At the r2SCAN+rVV10 shifted to the HSE06 gap level, Bi2SrBa2 (space group Cmc21) shows a calculated E_onset − E_g of 0.13 eV, a direct optical absorption onset E_onset at 10 μm⁻¹ of 2.10 eV, an absorption coefficient at 589 nm from direct transitions of 10 per μm and a photovoltaic efficiency limit of a 0.5 μm film from direct optical transitions of 29.1 %. At the r2SCAN+rVV10 shifted to the HSE06 gap level, Ag2BaTe2Se6 (space group P-1) shows a calculated E_onset − E_g of 0.44 eV, a direct optical absorption onset E_onset at 10 μm⁻¹ of 1.62 eV, an absorption coefficient at 589 nm from direct transitions of 58 per μm and a photovoltaic efficiency limit of a 0.5 μm film from direct optical transitions of 20.6 %. According to r2SCAN shifted to the HSE06 gap, K2CmF7 (space group C2/c) has a calculated E_onset − E_g of 0.01 eV, a direct optical absorption onset E_onset at 10 μm⁻¹ of 1.06 eV, an absorption coefficient at 589 nm from direct transitions of 15 per μm and a photovoltaic efficiency limit of a 0.5 μm film from direct optical transitions of 31.1 %. According to r2SCAN shifted to the HSE06 gap+SOC, Ac2GeAt2 (space group R-3m) has a calculated E_onset − E_g of 0.00 eV, a direct optical absorption onset E_onset at 10 μm⁻¹ of 0.88 eV, an absorption coefficient at 589 nm from direct transitions of 18 per μm and a photovoltaic efficiency limit of a 0.5 μm film from direct optical transitions of 24.3 %. According to r2SCAN shifted to the HSE06 gap, Ag3SCl (space group P21) has a calculated E_onset − E_g of 0.50 eV, a direct optical absorption onset E_onset at 10 μm⁻¹ of 2.81 eV, an absorption coefficient at 589 nm from direct transitions of 3.1 per μm and a photovoltaic efficiency limit of a 0.5 μm film from direct optical transitions of 18.9 %. According to r2SCAN shifted to the HSE06 gap, AuYCaSe3 (space group Cmcm) has a calculated E_onset − E_g of 0.18 eV, a direct optical absorption onset E_onset at 10 μm⁻¹ of 3.02 eV, an absorption coefficient at 589 nm from direct transitions of 1.1 per μm and a photovoltaic efficiency limit of a 0.5 μm film from direct optical transitions of 20.5 %. According to r2SCAN+U shifted to the HSE06 gap, Ti3V2WP6O24 (space group R3) has a calculated E_onset − E_g of 0.00 eV, a direct optical absorption onset E_onset at 10 μm⁻¹ of 1.43 eV and a photovoltaic efficiency limit of a 0.5 μm film from direct optical transitions of 23.3 %. At the r2SCAN shifted to the HSE06 gap level, SrCuPuS3 (space group Cmcm) shows a calculated E_onset − E_g of 0.29 eV, a direct optical absorption onset E_onset at 10 μm⁻¹ of 1.88 eV, an absorption coefficient at 589 nm from direct transitions of 7.0 per μm and a photovoltaic efficiency limit of a 0.5 μm film from direct optical transitions of 24.9 %. According to r2SCAN shifted to the HSE06 gap+SOC, BiAcCs2S4 (space group P2/m) has a calculated E_onset − E_g of 0.38 eV, a direct optical absorption onset E_onset at 10 μm⁻¹ of 2.79 eV, an absorption coefficient at 589 nm from direct transitions of 0.00 per μm and a photovoltaic efficiency limit of a 0.5 μm film from direct optical transitions of 11.2 %. At the r2SCAN+rVV10 shifted to the HSE06 gap level, Rb2SmYSe4 (space group P2/m) (remark: 4f levels left out) shows a calculated E_onset − E_g of 0.65 eV, a direct optical absorption onset E_onset at 10 μm⁻¹ of 3.47 eV, an absorption coefficient at 589 nm from direct transitions of 0.00 per μm and a photovoltaic efficiency limit of a 0.5 μm film from direct optical transitions of 2.1 %. At the r2SCAN shifted to the HSE06 gap level, PdPbP2O7 (space group Pnma) shows a calculated E_onset − E_g of 1.48 eV, a direct optical absorption onset E_onset at 10 μm⁻¹ of 5.16 eV, an absorption coefficient at 589 nm from direct transitions of 0.00 per μm and a photovoltaic efficiency limit of a 0.5 μm film from direct optical transitions of 1.7 %. According to r2SCAN shifted to the HSE06 gap, Tm3PrS6 (space group P21/m) (remark: 4f levels left out) has a calculated E_onset − E_g of 0.69 eV, a direct optical absorption onset E_onset at 10 μm⁻¹ of 3.89 eV, an absorption coefficient at 589 nm from direct transitions of 0.055 per μm and a photovoltaic efficiency limit of a 0.5 μm film from direct optical transitions of 10.2 %. At the r2SCAN+rVV10 shifted to the HSE06 gap level, Sm6NiBr10 (space group P-1) (remark: 4f levels left out) shows a calculated E_onset − E_g of 0.09 eV, a direct optical absorption onset E_onset at 10 μm⁻¹ of 0.97 eV, an absorption coefficient at 589 nm from direct transitions of 1.8 per μm and a photovoltaic efficiency limit of a 0.5 μm film from direct optical transitions of 19.0 %. At the r2SCAN+rVV10 shifted to the HSE06 gap level, Rb8As2Se (space group Immm) shows a calculated E_onset − E_g of 0.31 eV, a direct optical absorption onset E_onset at 10 μm⁻¹ of 2.14 eV, an absorption coefficient at 589 nm from direct transitions of 8.9 per μm and a photovoltaic efficiency limit of a 0.5 μm film from direct optical transitions of 21.5 %. At the r2SCAN shifted to the HSE06 gap level, ScCu2YO2Se2 (space group P4mm) shows a calculated E_onset − E_g of 0.15 eV, a direct optical absorption onset E_onset at 10 μm⁻¹ of 2.86 eV, an absorption coefficient at 589 nm from direct transitions of 0.00 per μm and a photovoltaic efficiency limit of a 0.5 μm film from direct optical transitions of 14.1 %. According to r2SCAN shifted to the HSE06 gap, Ag7S2ClF2 (space group Imm2) has a calculated E_onset − E_g of 0.71 eV, a direct optical absorption onset E_onset at 10 μm⁻¹ of 2.85 eV, an absorption coefficient at 589 nm from direct transitions of 3.6 per μm and a photovoltaic efficiency limit of a 0.5 μm film from direct optical transitions of 12.5 %.